Calculated properties

| crystal | space group | case | theory | remark | result |
|---|---|---|---|---|---|
| Ru₂AlSn | P4/mmm | - | DFT (r2SCAN) | - | PDOS(EF) of ruthenium 4d orbitals per eV per atom of Ru 0.53; PDOS(EF) of aluminum 3p orbitals per eV per atom of Al 0.11; PDOS(EF) of tin 5s orbitals per eV per atom of Sn 0.016; PDOS(EF) of tin 5p orbitals per eV per atom of Sn 0.094 |
| Y₇In | Fm3̄m | - | DFT (r2SCAN) | - | reflectance at 450 nm 46 %; reflectance at 550 nm 53 %; reflectance at 633 nm 63 %; reflectance at 650 nm 65 % |
| Y₃Rh₅B₂ | P4/mbm | - | DFT (r2SCAN) | - | unscreened intraband plasma energy 4.15 eV; minimum unscreened plasma energy over polarizations 3.50 eV; lowest-energy plasmon 12.07 eV; plasmonic quality factor −ε1/ε2 at 633 nm 0.15; solar energy absorption of an opaque layer 44 %; light transmittance τv of a 10 nm layer 32 % |
| C₁₆H₁₇BrN₂O₄ | P1̄ | - | r2SCAN+rVV10 | - | effective mass mn* for electrons 7° away from [11̄1̄] 5.0 mₑ; effective mass mn* for electrons 11° away from [11̄1] 14 mₑ |
| Heusler Ru₂MnSi | - | - | DFT (r2SCAN) | - | phonon frequency ω of the mode with the highest Raman intensity 219 cm^-1 |
| Al₂₅Hf₁₂.₅O₆₂.₅ glass (at.%) | - | zinc-for-aluminum substitution (Zn_{Al}), mean over sites | hybrid DFT (HSE06) | this method missed its lab check; a learned potential made the glass | ε_vert(0→-1) − E_VBM 2.64 eV; E_CBM − ε_vert(0→-1) 3.08 eV |
| SrY₂S₃ | P3̄m1 | - | DFT (r2SCAN) | - | E_form -2.32 eV atom⁻¹ |
| Ba₃SrRu₂O₉ | C2/c | - | DFT (r2SCAN) | - | θCW -293 K |